Simulation summary

Compound & Space group & Case & Functional & Remark & Result \\
\hline
CaHfN2 & Pmmn & - & r2SCAN & doubtful & electron effective mass 0.37 m0 \\
triclinic V$_{2}$Lu$_{2}$O$_{7}$ & P1, No. 1 & - & HSE06 & - & theoretical smallest direct gap 1.81 eV \\
cubic CuFe$_{16}$Ti$_{4}$Hf$_{3}$ & P$\bar{4}$3m, No. 215 & - & r2SCAN & - & shear modulus G 85 GPa; Young's modulus (Y) 215 GPa \\
monoclinic C$_{2}$H$_{3}$CuN$_{4}$ & P2$_{1}$/c, No. 14 & - & r2SCAN+rVV10 & - & conduction-band effective mass along a 1.9 m0; conduction-band effective mass along b 3.8 m0; m$_{e}$* (⊥ ab) 8.4 m0 \\
rhombohedral Sc$_{2}$ZnGeO$_{6}$ & R3, No. 146 & - & r2SCAN & signs depend on the cell's orientation & linear electrooptic coefficient r13 (ionic term) -2.18 pm/V; linear electrooptic coefficient r51 (ionic term) -0.75 pm/V; linear electrooptic coefficient r22 (ionic term) -0.90 pm/V; linear electrooptic coefficient r11 (ionic term) -0.60 pm/V; linear electrooptic coefficient r33 (ionic term) -0.17 pm/V; linear electrooptic coefficient r41 (ionic term) -0.09 pm/V \\
orthorhombic Ag$_{4}$LaCa & Imm2, No. 44 & - & r2SCAN & - & volume per atom 23.8 Å³ per atom \\
tetragonal Pt$_{2}$IrZr & P4/mmm, No. 123 & 193Ir Mössbauer resonance & r2SCAN & - & Ir Mössbauer shift δ (w.r.t. Ir metal) 0.00 mm/s \\
rhombohedral Sn$_{7}$S$_{2}$Se$_{2}$Te$_{3}$ & R$\bar{3}$m, No. 166 & +2.4% (0001) biaxial strain & SG4 & - & volume per atom 27.5 Å³ per atom \\
hexagonal Mg$_{2}$La & P6$_{3}$/mmc, No. 194 & - & r2SCAN & - & V$_{zz}$ at the La nucleus 3.67 ×10²¹ V/m²; EFG asymmetry parameter η at the La site 0.00; magnitude of the La quadrupole coupling constant 18.3 MHz; highest La NQR frequency 3.91 MHz \\
tetragonal PdCrLa$_{2}$As$_{2}$O$_{2}$ & P$\bar{4}$m2, No. 115 & - & r2SCAN & - & logarithmic volume derivative of the magnetic moment 0.78; bulk modulus (K) 83.3 GPa \\
Gd2BiAuO6 & P-1 & - & r2SCAN & - & theoretical E$_{gap}$ 0.94 eV \\
2H-moly disulfide & - & point defect F$_\text{S}$ & DD-RSH-CAM & The perfect crystal gains by a distortion that a defect or a carrier set off in another calculation, so it is probably unstable at 0 K, and these numbers are for the undistorted form & (+/0) CTL above the VBM 0.48 eV; donor ionization energy (+/0) 0.91 eV; acceptor ionization energy (0/-) 1.38 eV; (0/-) CTL below the CBM 0.01 eV \\
cubic InAuRh$_{2}$ & Fm$\bar{3}$m, No. 225 & - & r2SCAN & - & mean net atomic charge of Rh from Bader analysis -0.23 e; mean net atomic charge of Au from Bader analysis -0.34 e; mean net atomic charge of In from Bader analysis 0.79 e \\
cubic AlCuIrZr & F$\bar{4}$3m, No. 216 & - & r2SCAN & metallic, and in good metals electrons carry most of the heat & B/G 4.87; longitudinal wave speed c$_{L}$ 4.76 km s⁻¹; transverse speed of sound 1.91 km s⁻¹; Debye velocity 2.16 km s⁻¹; Debye temperature 258 K; minimum lattice contribution to the thermal conductivity 0.77 W m⁻¹ K⁻¹ \\
tetragonal scheelite BiVO4 & I41/a & - & r2SCAN & - & formation energy from the elements -2.15 eV per atom \\
hexagonal PdKCsGe2 & P-6m2 & - & HSE06 & - & softest optical mode frequency at q = 0 (negative if unstable) 19.31 cm-1 \\
Sm2Mg2NiCuBi4 & P3m1 & - & HSE06+D3 & 4f levels left out & theoretical E$_{gap}$ 0.20 eV \\
A-type lanthanum sesquioxide & - & N$_\text{O}$–Zr$_\text{La}$ complex & HSE06 & the host may rearrange around N_O–Zr_La(+6); N_O–Zr_La(+6) may not be converged; shallow levels aren't counted & highest thermodynamically stable charge state 6 e \\
G-phase Ni$_{16}$Hf$_{6}$Ge$_{7}$ & - & - & r2SCAN & - & interband contribution to ε$_{2}$ at 3 eV 13; interband contribution to ε$_{2}$ at 5 eV 8.4 \\
CdBeS2 & I-42d & V on Cd's site & r2SCAN with HSE06 band edges & - & ZPL for capture of a valence-band hole (initial charge state 0) 1.78 eV; lattice relaxation energy for hole capture by the 0 charge state 0.58 eV; mean energy of the phonons coupled to hole capture by a centre of charge 0 38 meV; lower limit of the Huang-Rhys parameter for hole capture at q = 0 15.0; classical activation barrier to radiationless hole capture at a centre of charge 0 0.63 eV; emission peak energy for radiative hole capture in charge state 0 1.20 eV \\
monoclinic CsS$_{2}$O$_{4}$ & P2$_{1}$/c, No. 14 & - & r2SCAN & - & DOS effective mass m$_{d}$* of the conduction band 20 m0; N$_{c}$ at 300 K 2.2e+21 cm⁻³; energy separation between the two lowest conduction bands 0.00 eV; hole mass 9.6 m0; density-of-states mass m$_{d}$* for holes 7.9 m0; effective density of states in the valence band at 300 K 5.6e+20 cm⁻³ \\
monoclinic GaTeI & P2$_{1}$/c, No. 14 & - & HSE06 & - & theoretical E$_{gap}$ 2.53 eV \\
film of RbSmSe$_{2}$ (10$\bar{1}$4) on RbNdSe$_{2}$ (10$\bar{1}$4) & - & - & r2SCAN+rVV10 & - & interfacial work of separation 0.909 J m⁻²; minimum atom–atom distance between film and substrate 2.94 Å; interface dipole 0.168 eV \\
triclinic Sr(OH)Br·4H$_{2}$O & P$\bar{1}$, No. 2 & - & r2SCAN+rVV10 & - & density-of-states mass m$_{d}$* for holes 9.9 m0; effective density of states in the valence band at 300 K 7.9e+20 cm⁻³; splitting of the top two valence bands 0.17 eV \\